Computed values

crystal  space group  functional  remark  result
orthorhombic Ga2CaO4  Pna21  r2SCAN  -  elastic constant C44 29.1 GPa; elastic constant C55 52.0 GPa; elastic constant C66 36.2 GPa
Hf3TiSe8  R-3m  r2SCAN+rVV10  -  elastic constant C11 122 GPa; elastic constant C12 25.6 GPa; elastic constant C13 9.2 GPa; elastic constant C33 34.9 GPa; elastic constant C44 4.6 GPa; elastic constant C14 1.0 GPa
hexagonal Mn3CoO8  P63mc  r2SCAN+U  -  elastic constant C11 313 GPa; elastic constant C12 107 GPa; elastic constant C13 92.5 GPa; elastic constant C33 230 GPa; elastic constant C44 83.1 GPa
monoclinic Rb2Cu(SO4)2·6H2O  P21/c  r2SCAN  -  elastic constant C44 9.8 GPa; elastic constant C55 16.5 GPa; elastic constant C66 6.9 GPa; elastic constant C15 -7.3 GPa; elastic constant C25 1.2 GPa; elastic constant C35 -3.3 GPa
tetragonal AgPtBaSb2  P4/nmm  r2SCAN+rVV10  -  elastic constant C11 122 GPa; elastic constant C12 50.3 GPa; elastic constant C13 59.9 GPa; elastic constant C33 118 GPa; elastic constant C44 36.8 GPa; elastic constant C66 31.9 GPa
tetragonal AuAg5Ba8  I-4  r2SCAN  -  elastic constant C11 36.8 GPa; elastic constant C12 11.1 GPa; elastic constant C13 10.5 GPa; elastic constant C33 36.0 GPa; elastic constant C44 2.3 GPa; elastic constant C66 4.2 GPa
orthorhombic SnAl2O4  Ama2  r2SCAN  -  elastic constant C44 13.7 GPa; elastic constant C55 51.0 GPa; elastic constant C66 36.1 GPa
orthorhombic Zn3Cu3Pt2  Pmmm  r2SCAN  -  elastic constant C44 78.3 GPa; elastic constant C55 79.3 GPa; elastic constant C66 81.6 GPa
tetragonal NiMg3Y4  P4/mmm  r2SCAN  -  elastic constant C11 82.7 GPa; elastic constant C12 32.7 GPa; elastic constant C13 42.9 GPa; elastic constant C33 52.0 GPa; elastic constant C44 30.8 GPa; elastic constant C66 32.0 GPa
monoclinic KZrHP2O8  P2/c  r2SCAN  -  elastic constant C11 101 GPa; elastic constant C12 22.3 GPa; elastic constant C13 28.1 GPa; elastic constant C22 116 GPa; elastic constant C23 31.4 GPa; elastic constant C33 68.8 GPa
tetragonal MoLa2O6  I-42m  r2SCAN  elastically unstable  elastic constant C11 126 GPa; elastic constant C12 84.0 GPa; elastic constant C13 92.5 GPa; elastic constant C33 177 GPa; elastic constant C44 -28.5 GPa; elastic constant C66 50.0 GPa
monoclinic CdCu2Pr2  C2/m  r2SCAN  -  elastic constant C11 76.2 GPa; elastic constant C12 54.5 GPa; elastic constant C13 52.3 GPa; elastic constant C22 70.0 GPa; elastic constant C23 42.1 GPa; elastic constant C33 77.5 GPa
triclinic SnRbSe2S  P-1  r2SCAN+rVV10  -  elastic constant C44 9.7 GPa; elastic constant C55 19.7 GPa; elastic constant C66 9.8 GPa; elastic constant C14 -1.4 GPa; elastic constant C15 -1.7 GPa; elastic constant C16 2.4 GPa
orthorhombic Ag2SiO3  P212121  r2SCAN  -  elastic constant C11 142 GPa; elastic constant C12 89.8 GPa; elastic constant C13 92.0 GPa; elastic constant C22 111 GPa; elastic constant C23 87.6 GPa; elastic constant C33 106 GPa
monoclinic La3Ca2N4  C2/m  r2SCAN  -  elastic constant C44 45.8 GPa; elastic constant C55 42.7 GPa; elastic constant C66 47.6 GPa; elastic constant C15 3.1 GPa; elastic constant C25 -2.1 GPa; elastic constant C35 -13.9 GPa
rhombohedral RhMgF6  R-3  r2SCAN  -  elastic constant C15 -0.8 GPa
Ag3In2(PO4)3  C2/c  r2SCAN  -  elastic constant C11 153 GPa; elastic constant C12 63.6 GPa; elastic constant C13 90.6 GPa; elastic constant C22 150 GPa; elastic constant C23 66.3 GPa; elastic constant C33 181 GPa
monoclinic AgLaSrS3  C2/m  r2SCAN+rVV10  -  elastic constant C44 37.8 GPa; elastic constant C55 26.5 GPa; elastic constant C66 22.5 GPa; elastic constant C15 -0.9 GPa; elastic constant C25 -3.3 GPa; elastic constant C35 -4.4 GPa
tetragonal AlPd4Sc3  I4/mmm  r2SCAN  -  elastic constant C11 184 GPa; elastic constant C12 92.9 GPa; elastic constant C13 111 GPa; elastic constant C33 169 GPa; elastic constant C44 39.4 GPa; elastic constant C66 26.6 GPa
C26H34Br2N2  P-1  r2SCAN+rVV10  -  elastic constant C24 4.4 GPa; elastic constant C25 -1.7 GPa; elastic constant C26 -1.1 GPa; elastic constant C34 -0.6 GPa; elastic constant C35 -1.1 GPa; elastic constant C36 1.0 GPa
orthorhombic AlNi3Y3  Cmcm  r2SCAN  -  elastic constant C44 31.8 GPa; elastic constant C55 27.8 GPa; elastic constant C66 28.8 GPa
triclinic CH6N6O5  P-1  r2SCAN+rVV10  -  elastic constant C24 5.0 GPa; elastic constant C25 1.7 GPa; elastic constant C26 2.1 GPa; elastic constant C34 -0.2 GPa; elastic constant C35 -0.7 GPa; elastic constant C36 -2.7 GPa
Ba2SnF8  C2/m  r2SCAN  -  elastic constant C44 9.2 GPa; elastic constant C55 32.8 GPa; elastic constant C66 4.4 GPa; elastic constant C15 -6.5 GPa; elastic constant C25 11.4 GPa; elastic constant C35 2.2 GPa
monoclinic Ga3Ag2La2  C2/m  r2SCAN  -  elastic constant C44 27.7 GPa; elastic constant C55 23.4 GPa; elastic constant C66 38.8 GPa; elastic constant C15 5.5 GPa; elastic constant C25 -8.0 GPa; elastic constant C35 -19.2 GPa